DFT results

Formula, Space group, Functional, Result
Sn2Ti5P2, "Cmce, no. 64", r²SCAN, titanium 3d occupation number per atom 3.1; occupied Ti 3d band center relative to the Fermi level -1.86 eV; tin 5s occupation number per atom 1.4; occupied Sn 5s band center relative to the Fermi level -7.81 eV; tin 5p occupation number per atom 3.0; occupied Sn 5p band center relative to the Fermi level -2.73 eV
ordered In0.5Ga0.5Sn2, "Immm, no. 71", r²SCAN, gallium 4p occupation number per atom 1.5; occupied Ga 4p band center relative to the Fermi level -3.84 eV; tin 5s occupation number per atom 1.5; occupied Sn 5s band center relative to the Fermi level -6.70 eV; tin 5p occupation number per atom 2.4; occupied Sn 5p band center relative to the Fermi level -3.19 eV